Computed values

With r2SCAN, we obtain for MgHf2Au2 (P4/mbm) a field gradient Vzz (Mg) of 0.87 ×10²¹ V/m², a field gradient's asymmetry (Mg) of 0.00, a quadrupole coupling size (Mg) of 4.16 MHz and a highest NQR line (Mg) of 1.25 MHz. With r²SCAN+rVV10, we obtain for CrSbSe4 (C2/m) a field gradient Vzz (Cr) of 0.85 ×10²¹ V/m², a field gradient's asymmetry (Cr) of 0.73, a quadrupole coupling size (Cr) of 3.08 MHz, a highest NQR line (Cr) of 1.67 MHz, a field gradient Vzz (Sb) of -4.51 ×10²¹ V/m² and a field gradient's asymmetry (Sb) of 0.36.